| Formula | Space group | Functional | Cell volume V (7 atoms) [Å³] |
|---|---|---|---|
| Fr2AgCl4 | P4/mmm | r²SCAN+rVV10 | 275.0 |